Simulation summary

K3LiPtO4 (C2/c) | r²SCAN | electron density-of-states effective mass 20 m0 | effective density of states in the conduction band at room temperature 2.3e+21 per cm³ | energy separation to the next conduction band of the same spin 0.09 eV | effective mass of a hole (m*_h) 21 m0 | hole DOS effective mass 17 m0 | hole effective density of states (Nv) at room temperature 1.8e+21 per cm³
barium hafnium oxide Ba4Hf3O10 (I4/mmm, no. 139) | r²SCAN | electron density-of-states effective mass 1.4 m0 | effective density of states in the conduction band at room temperature 4e+19 per cm³ | splitting between the lowest and second-lowest conduction bands 0.00 eV | effective mass of a hole (m*_h) 3.8 m0 | hole DOS effective mass 7.7 m0 | hole effective density of states (Nv) at room temperature 5.4e+20 per cm³
radium gadolinium copper selenide RaGdCuSe3 (Cmcm, no. 63) | r2SCAN+rVV10 | electron density-of-states effective mass 0.61 m0 | effective density of states in the conduction band at room temperature 1.2e+19 per cm³ | energy separation to the next conduction band of the same spin 0.46 eV | effective mass of a hole (m*_h) 0.83 m0 | hole DOS effective mass 0.92 m0 | hole effective density of states (Nv) at room temperature 2.2e+19 per cm³
magnetoplumbite-type lead hexaaluminate | r²SCAN | electron density-of-states effective mass 2.3 m0 | effective density of states in the conduction band at room temperature 8.9e+19 per cm³ | splitting between the lowest and second-lowest conduction bands 0.00 eV | effective mass of a hole (m*_h) 2.2 m0 | hole DOS effective mass 5.4 m0 | hole effective density of states (Nv) at room temperature 3.2e+20 per cm³